Computed values

Compound; Space group; Theory; Remark; Electro-optic coefficient r43 [pm/V]; Electro-optic coefficient r52 [pm/V]
O₁₇P₆Sr₂; P2₁; r2SCAN; signs depend on the cell's orientation; -0.08; 0.00